{"formula": "MnGeOSe", "sg": "P21/c", "xc": "r2SCAN", "conduction-band density-of-states effective mass [mₑ]": 1.8, "Nc at 300 K [cm⁻³]": 6.1e+19, "separation between the lowest conduction band and the next one of the same spin [eV]": 0.00, "mh* [mₑ]": 1.4, "valence-band density-of-states effective mass [mₑ]": 2.6, "effective valence band density of states (300 K) [cm⁻³]": 1.1e+20}
{"formula": "cesium copper iridium bromide CsCuIrBr6", "sg": "#5", "xc": "r2SCAN+rVV10", "conduction-band density-of-states effective mass [mₑ]": 5.4, "Nc at 300 K [cm⁻³]": 3.2e+20, "separation between the lowest conduction band and the next one of the same spin [eV]": 1.85, "exchange splitting between the conduction band minima of the two spin channels [eV]": 1.88, "mh* [mₑ]": 8.7, "valence-band density-of-states effective mass [mₑ]": 8.6}
{"formula": "K2Ti2O3Se2", "sg": "#12", "xc": "r2SCAN", "conduction-band density-of-states effective mass [mₑ]": 6.5, "Nc at 300 K [cm⁻³]": 4.2e+20, "CB1–CB2 separation [eV]": 0.27, "mh* [mₑ]": 1.3, "valence-band density-of-states effective mass [mₑ]": 2.2, "effective valence band density of states (300 K) [cm⁻³]": 8.3e+19}
{"formula": "magnesium plutonium zirconium nitride Mg3PuZr2N6", "sg": "#12", "xc": "r2SCAN", "conduction-band density-of-states effective mass [mₑ]": 3.7, "Nc at 300 K [cm⁻³]": 1.8e+20, "separation between the lowest conduction band and the next one of the same spin [eV]": 0.11, "exchange splitting between the conduction band minima of the two spin channels [eV]": 0.21, "mh* [mₑ]": 1.5, "valence-band density-of-states effective mass [mₑ]": 3.6}
{"formula": "barium calcium tungsten oxide Ba2CaWO6", "sg": "#148", "xc": "r2SCAN", "conduction-band density-of-states effective mass [mₑ]": 2.2, "Nc at 300 K [cm⁻³]": 8.5e+19, "CB1–CB2 separation [eV]": 0.86, "mh* [mₑ]": 3.2, "valence-band density-of-states effective mass [mₑ]": 12, "effective valence band density of states (300 K) [cm⁻³]": 1.1e+21}
{"formula": "CsTiSe2S", "sg": "P-1", "xc": "r2SCAN+rVV10", "conduction-band density-of-states effective mass [mₑ]": 3.6, "Nc at 300 K [cm⁻³]": 1.7e+20, "CB1–CB2 separation [eV]": 0.16, "mh* [mₑ]": 1.5, "valence-band density-of-states effective mass [mₑ]": 3.8, "effective valence band density of states (300 K) [cm⁻³]": 1.8e+20}
{"formula": "strontium plutonium chloride SrPuCl4", "sg": "#15", "xc": "r2SCAN+rVV10", "conduction-band density-of-states effective mass [mₑ]": 5.5, "Nc at 300 K [cm⁻³]": 3.3e+20, "separation between the lowest conduction band and the next one of the same spin [eV]": 0.05, "exchange splitting between the conduction band minima of the two spin channels [eV]": 0.56, "mh* [mₑ]": 49, "valence-band density-of-states effective mass [mₑ]": 21}
{"formula": "rubidium protactinium chloride Rb2PaCl6", "sg": "#164", "xc": "r2SCAN+rVV10", "conduction-band density-of-states effective mass [mₑ]": 11, "Nc at 300 K [cm⁻³]": 9.3e+20, "separation between the lowest conduction band and the next one of the same spin [eV]": 0.00, "exchange splitting between the conduction band minima of the two spin channels [eV]": 0.40, "valence-band density-of-states effective mass [mₑ]": 19, "effective valence band density of states (300 K) [cm⁻³]": 2e+21}
{"formula": "barium rhodium hydride Ba3Rh2H12", "sg": "#164", "xc": "r2SCAN", "conduction-band density-of-states effective mass [mₑ]": 3.0, "Nc at 300 K [cm⁻³]": 1.3e+20, "CB1–CB2 separation [eV]": 0.75, "mh* [mₑ]": 8.8, "valence-band density-of-states effective mass [mₑ]": 12, "effective valence band density of states (300 K) [cm⁻³]": 1.1e+21}
{"formula": "C12H16MgO8", "sg": "#14", "xc": "r2SCAN+rVV10", "conduction-band density-of-states effective mass [mₑ]": 10, "Nc at 300 K [cm⁻³]": 8.3e+20, "CB1–CB2 separation [eV]": 0.00, "mh* [mₑ]": 45, "valence-band density-of-states effective mass [mₑ]": 16, "effective valence band density of states (300 K) [cm⁻³]": 1.6e+21}
{"formula": "sodium lithium tungsten sulfide NaLiWS4", "sg": "#63", "xc": "r2SCAN+rVV10", "conduction-band density-of-states effective mass [mₑ]": 1.6, "Nc at 300 K [cm⁻³]": 5.2e+19, "CB1–CB2 separation [eV]": 0.40, "mh* [mₑ]": 1.4, "valence-band density-of-states effective mass [mₑ]": 1.3, "effective valence band density of states (300 K) [cm⁻³]": 3.6e+19}
{"formula": "rubidium barium cadmium antimonide Rb2BaCdSb2", "sg": "#26", "xc": "r2SCAN+rVV10", "conduction-band density-of-states effective mass [mₑ]": 0.15, "Nc at 300 K [cm⁻³]": 1.5e+18, "CB1–CB2 separation [eV]": 0.97, "mh* [mₑ]": 0.88, "valence-band density-of-states effective mass [mₑ]": 1.4, "effective valence band density of states (300 K) [cm⁻³]": 4.2e+19}
{"formula": "SrScO(BO3)", "sg": "#62", "xc": "r2SCAN", "conduction-band density-of-states effective mass [mₑ]": 3.3, "Nc at 300 K [cm⁻³]": 1.5e+20, "CB1–CB2 separation [eV]": 0.00, "mh* [mₑ]": 2.4, "valence-band density-of-states effective mass [mₑ]": 2.8, "effective valence band density of states (300 K) [cm⁻³]": 1.2e+20}
{"formula": "silver scandium telluride AgScTe2", "sg": "#113", "xc": "r2SCAN+rVV10", "conduction-band density-of-states effective mass [mₑ]": 2.3, "Nc at 300 K [cm⁻³]": 8.7e+19, "CB1–CB2 separation [eV]": 0.00, "mh* [mₑ]": 0.38, "valence-band density-of-states effective mass [mₑ]": 0.37, "effective valence band density of states (300 K) [cm⁻³]": 5.6e+18}
{"formula": "C10H11N3O2", "sg": "#2", "xc": "r2SCAN+rVV10", "conduction-band density-of-states effective mass [mₑ]": 9.1, "Nc at 300 K [cm⁻³]": 6.9e+20, "CB1–CB2 separation [eV]": 0.21, "mh* [mₑ]": 3.3, "valence-band density-of-states effective mass [mₑ]": 3.9, "effective valence band density of states (300 K) [cm⁻³]": 2e+20}
{"formula": "KPu(SO4)2", "sg": "P-1", "xc": "r2SCAN", "conduction-band density-of-states effective mass [mₑ]": 15, "Nc at 300 K [cm⁻³]": 1.4e+21, "separation between the lowest conduction band and the next one of the same spin [eV]": 0.00, "exchange splitting between the conduction band minima of the two spin channels [eV]": 1.63, "valence-band density-of-states effective mass [mₑ]": 25, "effective valence band density of states (300 K) [cm⁻³]": 3.1e+21}
{"formula": "Cs2MgGeTe4", "sg": "#121", "xc": "r2SCAN+rVV10", "conduction-band density-of-states effective mass [mₑ]": 0.49, "Nc at 300 K [cm⁻³]": 8.7e+18, "CB1–CB2 separation [eV]": 2.29, "mh* [mₑ]": 0.89, "valence-band density-of-states effective mass [mₑ]": 1.7, "effective valence band density of states (300 K) [cm⁻³]": 5.4e+19}
{"formula": "C14H10Cl2N2", "sg": "#14", "xc": "r2SCAN+rVV10", "conduction-band density-of-states effective mass [mₑ]": 4.7, "Nc at 300 K [cm⁻³]": 2.6e+20, "CB1–CB2 separation [eV]": 0.00, "mh* [mₑ]": 4.1, "valence-band density-of-states effective mass [mₑ]": 5.5, "effective valence band density of states (300 K) [cm⁻³]": 3.2e+20}
{"formula": "LiAg2PO4", "sg": "#82", "xc": "r2SCAN", "conduction-band density-of-states effective mass [mₑ]": 0.48, "Nc at 300 K [cm⁻³]": 8.4e+18, "CB1–CB2 separation [eV]": 4.53, "mh* [mₑ]": 3.0, "valence-band density-of-states effective mass [mₑ]": 8.7, "effective valence band density of states (300 K) [cm⁻³]": 6.5e+20}
{"formula": "rubidium gadolinium indium oxide Rb2GdInO4", "sg": "#164", "xc": "r2SCAN", "conduction-band density-of-states effective mass [mₑ]": 0.55, "Nc at 300 K [cm⁻³]": 1e+19, "separation between the lowest conduction band and the next one of the same spin [eV]": 1.70, "mh* [mₑ]": 2.5, "valence-band density-of-states effective mass [mₑ]": 4.1, "effective valence band density of states (300 K) [cm⁻³]": 2.1e+20}
{"formula": "diamond-cubic Ge", "sg": "Fd-3m", "xc": "r2SCAN", "conduction-band density-of-states effective mass [mₑ]": 0.097, "Nc at 300 K [cm⁻³]": 7.5e+17, "CB1–CB2 separation [eV]": 2.23, "mh* [mₑ]": 0.22, "valence-band density-of-states effective mass [mₑ]": 0.79, "effective valence band density of states (300 K) [cm⁻³]": 1.8e+19, "measured": "hole mass 0.28 m_e (298 K)"}
{"formula": "C14H12N4O5", "sg": "#2", "xc": "r2SCAN+rVV10", "conduction-band density-of-states effective mass [mₑ]": 13, "Nc at 300 K [cm⁻³]": 1.2e+21, "CB1–CB2 separation [eV]": 0.00, "mh* [mₑ]": 19, "valence-band density-of-states effective mass [mₑ]": 8.6, "effective valence band density of states (300 K) [cm⁻³]": 6.3e+20}
{"formula": "sodium gallium chromium sulfide Na3GaCr2S6", "sg": "#12", "xc": "r2SCAN", "conduction-band density-of-states effective mass [mₑ]": 5.8, "Nc at 300 K [cm⁻³]": 3.5e+20, "separation between the lowest conduction band and the next one of the same spin [eV]": 0.00, "mh* [mₑ]": 2.0, "valence-band density-of-states effective mass [mₑ]": 3.1, "effective valence band density of states (300 K) [cm⁻³]": 1.4e+20}
{"formula": "RbMgBrCl2", "sg": "#123", "xc": "r2SCAN+rVV10", "conduction-band density-of-states effective mass [mₑ]": 0.36, "Nc at 300 K [cm⁻³]": 5.4e+18, "CB1–CB2 separation [eV]": 1.33, "mh* [mₑ]": 1.6, "valence-band density-of-states effective mass [mₑ]": 3.6, "effective valence band density of states (300 K) [cm⁻³]": 1.7e+20}